First-principles data

- MgCd2HgS4 (space group Pm): r²SCAN+D4 lowest optical phonon at the zone centre (negative if imaginary) 27.85 cm⁻¹, mean electronic relative permittivity 5.465, long-wavelength refractive index (mean over directions) 2.338
- Heusler Co₂MnGe: AM05 lowest optical phonon at the zone centre (negative if imaginary) 227.1 cm⁻¹
- IrNaSe₂ (space group R3m, no. 160): PET-OMat-S (machine-learned potential) lowest optical phonon at the zone centre (negative if imaginary) 94.73 cm⁻¹, mean lattice thermal conductivity at 300 K 4.883 W/(m K), lattice thermal conductivity across the c axis at 300 K 6.607 W/(m K), lattice thermal conductivity along the c axis at 300 K 1.436 W/(m K), mean lattice thermal conductivity at 300 K with a single isotope of each element 4.925 W/(m K)
- TaW5 (space group Cmmm), -3.6% uniaxial strain along [001], other dimensions held: SevenNet-l3i5 (machine-learned potential) lowest optical phonon at the zone centre (negative if imaginary) 117.5 cm⁻¹
- CaCoSn (space group P4/nmm): r2SCAN lowest optical phonon at the zone centre (negative if imaginary) 78.66 cm⁻¹
- IrCsS₂ (space group R-3m, no. 166): SevenNet-l3i5 (machine-learned potential) lowest optical phonon at the zone centre (negative if imaginary) 53.01 cm⁻¹
- SnFBr (space group C2/m, no. 12), 4 GPa: r²SCAN+rVV10 lowest optical phonon at the zone centre (negative if imaginary) -50.66 cm⁻¹
- Cu₂SiO₄ (space group I-42d, no. 122), +1.6% biaxial strain parallel to (001): r2SCAN lowest optical phonon at the zone centre (negative if imaginary) -100.2 cm⁻¹
- MoNb₂TaP₄ (space group P3m1, no. 156): PBEsol lowest optical phonon at the zone centre (negative if imaginary) 116.9 cm⁻¹, resistivity from phonons at 300 K (in the basal plane) 26.67 μΩ cm, resistivity from phonons at 300 K (along c) 24.97 μΩ cm, electron-phonon coupling constant λ 0.210, electrons' mean free path at 300 K 10.56 nm
- AlMo₆Ge (space group Pm-3, no. 200): HISS lowest optical phonon at the zone centre (negative if imaginary) 154.8 cm⁻¹
- SnN (space group P-62m, no. 189): LDA lowest optical phonon at the zone centre (negative if imaginary) 64.15 cm⁻¹
- ZnIrBa₂N (space group P4/mmm, no. 123): HSE06 lowest optical phonon at the zone centre (negative if imaginary) 32.13 cm⁻¹
- CaY2InC (space group P4/mmm): SevenNet-0 (machine-learned potential) lowest optical phonon at the zone centre (negative if imaginary) 68.39 cm⁻¹
- Ta4NiCo (space group I422): HSE06 lowest optical phonon at the zone centre (negative if imaginary) -36.48 cm⁻¹
- TiTe (space group I41md): LDA lowest optical phonon at the zone centre (negative if imaginary) 115.7 cm⁻¹
- TlV₂ (space group I4/mmm, no. 139), in the Nb₂Tl lattice: HISS lowest optical phonon at the zone centre (negative if imaginary) 75.95 cm⁻¹